DFT results

Calculations on TlAlSi2O6 (I41/a) with DFT-r2SCAN yield a cell volume of 2406 Å³ and a number of atoms in the cell of 160.
Calculations on YIrZn11 (C2/m, #12) with DFT-r2SCAN yield a cell volume of 395.2 Å³, a number of atoms in the cell of 26 and a volume per atom of 15.20 Å³.